Calculated properties

[vdW-DF2] ordered K1.5Rb1.5H2Br (C2): calculated band gap Eg = 3.5 eV
[r2SCAN] VW14Mo (Cmmm): V 3d partial density of states at the Fermi level per eV per V atom = 0.51, W 5d partial density of states at the Fermi level per eV per W atom = 0.28, Mo 4d partial density of states at the Fermi level per eV per Mo atom = 0.30
[r2SCAN] wurtzite ammonium fluoride: non-SOC r2SCAN band gap = 6.59 eV
[r2SCAN] Ta3GaN (Cmcm): stiffness matrix element C44 = 91.4 GPa, stiffness matrix element C55 = 117 GPa, stiffness matrix element C66 = 173 GPa